Simulation summary

When PbFe2SnO6 in P4/mmm is calculated with DFT-PBEsol, the conventional cell volume (Z = 1) is 109.4 Å³ and the volume per atom is 10.94 Å³.